{"formula": "β-lutetium pyrosilicate", "xc": "r²SCAN", "stiffness matrix element C11 [GPa]": 324, "stiffness matrix element C12 [GPa]": 96.0, "stiffness matrix element C13 [GPa]": 119, "stiffness matrix element C22 [GPa]": 219, "stiffness matrix element C23 [GPa]": 132, "stiffness matrix element C33 [GPa]": 229}
{"formula": "SrCaPd", "sg": "No. 14", "xc": "r²SCAN", "stiffness matrix element C11 [GPa]": 50.8, "stiffness matrix element C12 [GPa]": 20.0, "stiffness matrix element C13 [GPa]": 25.4, "stiffness matrix element C22 [GPa]": 27.5, "stiffness matrix element C23 [GPa]": 21.7, "stiffness matrix element C33 [GPa]": 58.3}
{"formula": "V4Mn5Zn", "sg": "P4/mmm", "xc": "r²SCAN", "stiffness matrix element C11 [GPa]": 171, "stiffness matrix element C12 [GPa]": 60.4, "stiffness matrix element C13 [GPa]": 45.3, "stiffness matrix element C33 [GPa]": 235, "stiffness matrix element C44 [GPa]": 82.8, "stiffness matrix element C66 [GPa]": 93.1}
{"formula": "Mg2MnIr5B2", "sg": "No. 127", "xc": "r²SCAN", "stiffness matrix element C11 [GPa]": 333, "stiffness matrix element C12 [GPa]": 173, "stiffness matrix element C13 [GPa]": 133, "stiffness matrix element C33 [GPa]": 465, "stiffness matrix element C44 [GPa]": 125, "stiffness matrix element C66 [GPa]": 107}